Calculations on the 119Sn Mössbauer spectrum of La2Mg6Sn3 [P-62m, no. 189] with r2SCAN yield an isomer shift at Sn nuclei (CaSnO3 or SnO2 standard) of 1.81 mm/s, a Mössbauer quadrupole splitting of tin of -0.31 mm/s, a Sn-site V_zz of 3.39 ×10²¹ V/m² and a Sn-site field-gradient asymmetry parameter of 0.83. With r2SCAN+rVV10, we obtain for P63/mmc Lu(0001) on Fm-3m CaF2(111) a smallest cross-interface atomic separation of 2.13 Å and an interfacial dipole shift of 1.70 eV. Calculations on BaSrSc4O8 [P-31m, no. 162] with HSE06 yield a calculated band gap of 5.62 eV. Calculations on perovskite TbVO3 [Pnma, no. 62] with r2SCAN+U yield a vibrational Helmholtz energy A_vib at 50 K of 65 meV atom⁻¹, a vibrational Helmholtz energy A_vib at 100 K of 64 meV atom⁻¹, a vibrational Helmholtz energy A_vib at 200 K of 55 meV atom⁻¹, a vibrational Helmholtz energy A_vib at 298 K of 39 meV atom⁻¹, a vibrational Helmholtz energy A_vib at 600 K of -46 meV atom⁻¹ and a vibrational Helmholtz energy A_vib at 1000 K of -214 meV atom⁻¹. With r2SCAN, we obtain for WO3 [P-42_1m, no. 113] (remark: has imaginary modes) a frequency of the most unstable phonon mode of -32 1/cm, a max. phonon frequency of 1072 1/cm and a highest longitudinal-optic mode frequency at the Brillouin zone centre of 1031 1/cm. With r2SCAN, we obtain for Pd5Au2Ga [I4/mmm, no. 139] a d ln μ/d ln V of the magnetic moment μ of 3.86 and a bulk modulus (K) of 171 GPa. Calculations on cubic CaSiO3 perovskite [Pm-3m] (-1.5% biaxial strain in the (001) plane) with r2SCANh yield a calculated band gap of 6.06 eV. With r2SCAN, we obtain for CaZrV2O8 [I-4m2, no. 119] a slope of E_g versus pressure of 6.8 meV/GPa, a calculated band-gap deformation potential dE_g/d ln V of -0.98 eV, a calculated direct band gap deformation potential ∂E_g,dir/∂ln V of -0.92 eV and a bulk modulus (K) of 145 GPa. Calculations on BaSi2O2N2 [Pbcn] with r2SCAN + SOC yield a r2SCAN band gap with spin-orbit coupling of 3.52 eV. As measured, BaSi2O2N2 (phase not stated) has a band gap of 6.6 eV. With N12, we obtain for Li3H3P2 [Pm, no. 6] a lowest zone-centre optic mode frequency (negative when imaginary) of -207.2 1/cm, an ε_∞ (isotropic average) of 4.342 and an orientationally averaged refractive index in the long-wavelength limit of 2.084. Calculations on Gd2Cl3 [C2/m, no. 12] with r2SCAN+rVV10 yield a net spin moment of 0.00 μB per atom. With r2SCAN+rVV10, we obtain for La2SnN [Cccm] an elastic modulus c11 of 41.2 GPa, an elastic modulus c12 of 40.9 GPa, an elastic modulus c13 of 17.7 GPa, an elastic modulus c22 of 75.8 GPa, an elastic modulus c23 of 24.3 GPa and an elastic modulus c33 of 99.5 GPa. Calculations on Ba2ZnGe [P2_1/m, no. 11] with r2SCAN yield a Ge 4p orbital occupancy per atom of 4.3 and an E_F-referenced center of mass of the occupied Ge 4p partial DOS of -1.48 eV. Calculations on SrMnIrP2 [I-4m2] with PBEsol yield a bulk elastic modulus of 95 GPa. Calculations on Ba4Co2S4I5 [I4/m, no. 87] with r2SCAN+rVV10 yield a CBM effective mass of 12.00 m_0. With r2SCAN with HSE06 band edges, we obtain for As on the Li site in LiAsSe2 [Cc, no. 9] (at the allowed chemical potentials that minimize its formation energy) (remark: further charges may be stable) a ΔH_f (E_F = E_VBM + E_g/2) of 0.59 eV.